Computed values

Y4ScIn3As8O32 (I-42m) / B3LYP / conventional cell volume: 1236 Å³ / number of atoms in the cell: 96 / volume per atom: 12.87 Å³
WMgN2 (P63mc) / PET-OMat-S (machine-learned potential) / conventional cell volume (8 atoms): 88.37 Å³
InAgAu2Sb (P3m1) / rVV10 / conventional cell volume (5 atoms): 120.5 Å³ / volume per atom: 24.09 Å³
La2RbTe3 (P-3m1) / r2SCAN / conventional cell volume: 232.2 Å³ / number of atoms in the cell: 6 / volume per atom: 38.70 Å³
IrMo2Si3 (P4/mmm) / PET-OMat-S (machine-learned potential) / conventional cell volume (Z = 1): 82.81 Å³
RbFeO2 (Pbca) / r2SCAN+U / conventional cell volume: 1078 Å³ / number of atoms in the cell: 64
NiMo4S8 (P63mc) / r2SCAN / conventional cell volume: 451.6 Å³ / number of formula units Z: 2 / volume per atom: 17.37 Å³
Si2H8NO2P (P21/c) / rVV10 / conventional cell volume: 643.4 Å³ / number of formula units Z: 4
Al4Ga2InSc3N10 (C2) / PET-MAD-S 1.6 (machine-learned potential) / conventional cell volume: 489.0 Å³ / number of formula units Z: 2
LiInO (C2/m) / rev-vdW-DF2 / conventional cell volume: 408.2 Å³ / number of atoms in the cell: 24
Tl5AlO4 (P21/c) / r2SCAN / conventional cell volume (40 atoms): 878.4 Å³
MnZnSe2 (R3m) / r2SCAN / conventional cell volume (hexagonal axes): 286.3 Å³ / number of atoms in the cell: 12
La2Rh9Ga6 (P6/mmm) / r2SCAN / conventional cell volume (Z = 1): 313.5 Å³
B2 cesium iodide / vdW-DF3-opt2 / conventional cell volume: 91.88 Å³ / number of formula units Z: 1
CoPtRu6Si8 (Pm) / MACE-MPA-0 (machine-learned potential) / conventional cell volume: 219.4 Å³ / number of formula units Z: 1 / volume per atom: 13.72 Å³
AlCo2MnC (P4/mmm) / r2SCAN / conventional cell volume: 53.20 Å³ / number of formula units Z: 1
RuAl3Sc4 (Im-3m) / r2SCAN / conventional cell volume: 294.8 Å³ / number of formula units Z: 2
RbNaTe5 (Cm) / r2SCAN+rVV10 / conventional cell volume: 509.7 Å³ / number of atoms in the cell: 14
colquiriite lithium calcium aluminum fluoride / r2SCAN / conventional cell volume (18 atoms): 207.9 Å³ / volume per atom: 11.55 Å³
D1a Ni4W / r2SCAN / conventional cell volume (10 atoms): 113.5 Å³
GaAlN2 (P3m1) / r2SCAN / conventional cell volume: 131.1 Å³ / number of formula units Z: 3 / volume per atom: 10.92 Å³
RbCdF3 (rubidium cadmium trifluoride) (R-3) / r2SCAN / conventional cell volume (hexagonal axes): 570.6 Å³ / number of atoms in the cell: 30 / volume per atom: 19.02 Å³
diopside (calcium magnesium metasilicate) / SevenNet-l3i5 (machine-learned potential) / conventional cell volume: 456.3 Å³ / number of formula units Z: 4
TaSbO5 (Amm2) / SevenNet-0 (machine-learned potential) / conventional cell volume (14 atoms): 198.2 Å³
MgFeGaO4 (Imma) / r2SCAN / conventional cell volume: 296.0 Å³ / number of formula units Z: 4 / volume per atom: 10.57 Å³
Na2PuCl5 (Cmcm) / r2SCAN+rVV10 / conventional cell volume: 968.6 Å³ / number of atoms in the cell: 32
ZnMgSe2 (I-42d) / PET-OMAD-S (machine-learned potential) / conventional cell volume: 387.6 Å³ / number of atoms in the cell: 16 / volume per atom: 24.23 Å³
RuMg2Ca2O2 (I4/mmm) / r2SCAN+rVV10 / conventional cell volume (Z = 2): 209.2 Å³
YAl5B2N8 (P3m1) / r2SCAN / conventional cell volume: 161.9 Å³ / number of formula units Z: 1 / volume per atom: 10.12 Å³
Nb4VN6 (P-6c2) / PBEsol / conventional cell volume (22 atoms): 231.2 Å³ / volume per atom: 10.51 Å³
anticotunnite lithia / optB88-vdW / conventional cell volume (12 atoms): 94.68 Å³
Fe5Cr3V (Imm2) / r2SCAN (remark: doubtful) / conventional cell volume (18 atoms): 214.4 Å³ / volume per atom: 11.91 Å³